DFT results

We ran r2SCAN + spin-orbit coupling on GeAsTe₃ (P3̄1m, no. 162) (remark: The undoped crystal's own electrons and holes change the coefficient by 10 μV/K or more up to 10¹⁹ per cm³ at 600 K and up to 10²⁰ at 900 K, and the second set's often at heavier doping and lower temperature too. Those values, of which some even have their sign reversed, hang on the gap, and on giving electrons and holes the same relaxation time. r2SCAN usually makes a gap too narrow. HSE06 gives these bands a gap of 0.53 eV) and found that its thermoelectric power of the undoped crystal parallel to the a axis at 300 K is -379 uV/K, its thermoelectric power of the undoped crystal parallel to the a axis at 600 K is -178 uV/K, its thermoelectric power of the undoped crystal parallel to the a axis at 900 K is -106 uV/K, its Seebeck coefficient Sc of the undoped material at 600 K is -67 uV/K and its Seebeck coefficient Sc of the undoped material at 900 K is -45 uV/K.